{"compound": "MnAs2O6", "space_group": "P-31m", "method": "r²SCAN+U", "magnetic moment [μB/formula unit]": 0.00}
{"compound": "Pd5CuZnH3", "space_group": "I4mm", "method": "r²SCAN+rVV10", "magnetic moment [μB/formula unit]": 0.00}